{"formula": "SrLaGaGe", "sg": "Amm2, No. 38", "xc": "DFT (r2SCAN)", "stiffness coefficient c11 [GPa]": 99.0, "stiffness coefficient c12 [GPa]": 28.2, "stiffness coefficient c13 [GPa]": 24.1, "stiffness coefficient c22 [GPa]": 92.6, "stiffness coefficient c23 [GPa]": 30.0, "stiffness coefficient c33 [GPa]": 81.2}
{"formula": "Cr3Sb(PO4)4", "sg": "Pm", "xc": "r2SCAN+U", "stiffness coefficient c44 [GPa]": 48.4, "stiffness coefficient c55 [GPa]": 40.5, "stiffness coefficient c66 [GPa]": 42.9, "stiffness coefficient c15 [GPa]": 7.7, "stiffness coefficient c25 [GPa]": -16.3, "stiffness coefficient c35 [GPa]": 35.6}
{"formula": "BiTeO4", "sg": "Cc", "xc": "DFT (r2SCAN)", "stiffness coefficient c44 [GPa]": 43.5, "stiffness coefficient c55 [GPa]": 49.7, "stiffness coefficient c66 [GPa]": 44.1, "stiffness coefficient c15 [GPa]": -0.6, "stiffness coefficient c25 [GPa]": -1.5, "stiffness coefficient c35 [GPa]": 12.0}
{"formula": "Hf2TiAs3", "sg": "P-3m1, No. 164", "xc": "DFT (r2SCAN)", "stiffness coefficient c11 [GPa]": 206, "stiffness coefficient c12 [GPa]": 57.7, "stiffness coefficient c13 [GPa]": 84.7, "stiffness coefficient c33 [GPa]": 178, "stiffness coefficient c44 [GPa]": 100, "stiffness coefficient c14 [GPa]": 39.5}